First-principles data

Within r²SCAN, Bi2ZnF8 (C2/m, no. 12) is found to have a gap slope with pressure of -40.5 meV/GPa, a calculated gap slope with log volume of 2.56 eV, a calculated least direct gap slope with log volume of -1.52 eV and a hydrostatic bulk modulus of 63.2 GPa.

PrMn2O5 (Pbam) was studied in r2SCAN+U (remark: 4f levels left out; 4f moments left out), where its gap slope with pressure equals 3.8 meV/GPa, its calculated gap slope with log volume equals -0.61 eV, its calculated least direct gap slope with log volume equals -0.62 eV, its log moment slope with log volume equals 0.33 and its hydrostatic bulk modulus equals 161 GPa.

Within r²SCAN, SrPt4As6 (C2/c) is found to have a gap slope with pressure of 5.6 meV/GPa, a calculated gap slope with log volume of -0.72 eV, a calculated least direct gap slope with log volume of -1.47 eV and a hydrostatic bulk modulus of 127 GPa.

AgZn2WO6 (C2/m, no. 12) was studied in r²SCAN, where its gap slope with pressure equals 0.6 meV/GPa, its calculated gap slope with log volume equals -0.07 eV, its calculated least direct gap slope with log volume equals -0.45 eV, its log moment slope with log volume equals 0.36 and its hydrostatic bulk modulus equals 112 GPa.

Within r²SCAN, NaYb(BH4)4 (C2/c, no. 15) is found to have a gap slope with pressure of -45.1 meV/GPa, a calculated gap slope with log volume of 0.32 eV, a calculated least direct gap slope with log volume of 0.31 eV and a hydrostatic bulk modulus of 7.0 GPa.

Within r2SCAN+rVV10, C13H12AgN3S2 (P-1, no. 2) is found to have a gap slope with pressure of -52.8 meV/GPa, a calculated gap slope with log volume of 0.68 eV, a calculated least direct gap slope with log volume of 0.34 eV and a hydrostatic bulk modulus of 12.8 GPa.

Cs3SrAg2(SCN)7 (I-42m, no. 121) was studied in r²SCAN, where its gap slope with pressure equals 86.0 meV/GPa, its calculated gap slope with log volume equals -1.31 eV and its hydrostatic bulk modulus equals 15.2 GPa.

AlCrF6 (Fm-3m, no. 225) was studied in r2SCAN+U, where its gap slope with pressure equals 25.0 meV/GPa, its calculated gap slope with log volume equals -3.24 eV, its calculated least direct gap slope with log volume equals -3.24 eV, its log moment slope with log volume equals 0.06 and its hydrostatic bulk modulus equals 129 GPa.

Fe9Ga7O24 (P1, no. 1) was studied in r2SCAN+U, where its gap slope with pressure equals -3.4 meV/GPa, its calculated gap slope with log volume equals 0.65 eV, its calculated least direct gap slope with log volume equals 0.64 eV, its log moment slope with log volume equals 0.08 and its hydrostatic bulk modulus equals 191 GPa.

Within r²SCAN, Cu2MgF6 (Pnnm, no. 58) is found to have a gap slope with pressure of -50.2 meV/GPa, a calculated gap slope with log volume of 2.60 eV, a calculated least direct gap slope with log volume of 2.50 eV, a log moment slope with log volume of 0.02 and a hydrostatic bulk modulus of 51.7 GPa.

MgInTiS4 (Imma, no. 74) was studied in r²SCAN, where its gap slope with pressure equals -16.0 meV/GPa, its calculated gap slope with log volume equals 1.22 eV, its calculated least direct gap slope with log volume equals 0.09 eV, its log moment slope with log volume equals 0.51 and its hydrostatic bulk modulus equals 76.3 GPa.

Sr5(PO4)3Cl (P6_3/m, no. 176) was studied in r²SCAN, where its gap slope with pressure equals 66.0 meV/GPa, its calculated gap slope with log volume equals -4.91 eV, its calculated least direct gap slope with log volume equals -4.98 eV and its hydrostatic bulk modulus equals 74.4 GPa.

CuC6N2H4SCl (Ima2, no. 46) was studied in r2SCAN+rVV10, where its gap slope with pressure equals -31.0 meV/GPa, its calculated gap slope with log volume equals 0.59 eV, its calculated least direct gap slope with log volume equals 0.63 eV and its hydrostatic bulk modulus equals 19.1 GPa.

SrSiP2 (I-42d) was studied in r²SCAN, where its gap slope with pressure equals -111 meV/GPa, its calculated gap slope with log volume equals 5.91 eV, its calculated least direct gap slope with log volume equals 5.91 eV and its hydrostatic bulk modulus equals 53.4 GPa.

Ba2WO5 (Pnma, no. 62) was studied in r²SCAN, where its gap slope with pressure equals 5.8 meV/GPa, its calculated gap slope with log volume equals -0.52 eV, its calculated least direct gap slope with log volume equals -0.85 eV and its hydrostatic bulk modulus equals 89.1 GPa.

Within r2SCAN+U, Ag2FeScO4 (P-3m1) is found to have a gap slope with pressure of -1.8 meV/GPa, a calculated gap slope with log volume of 0.25 eV, a calculated least direct gap slope with log volume of 0.25 eV, a log moment slope with log volume of 0.08 and a hydrostatic bulk modulus of 137 GPa.